First-principles data

IrAgSi2 in Pmn2_1 / PBEsol / cell volume (8 atoms): 120.9 Å³
Ca3Co2O5 in Pmn2_1 / r2SCAN+U / cell volume: 1043 Å³ / number of formula units Z: 8